Cu3Au8Ga2 in P2/m; DFT (r2SCAN); mean ε2 over 800–2500 nm (interband only, no Drude term) 44
LuHO in F-43m; DFT (r2SCAN); ΔEf -2.47 eV atom⁻¹
ZnSO4·4H2O in P21/c; hybrid DFT (HSE06); calculated smallest direct gap 6.94 eV; calculated electronic band gap Eg with SOC included 6.92 eV
CeU2O6 in Immm; hybrid DFT (HSE06); calculated E_gap 0.72 eV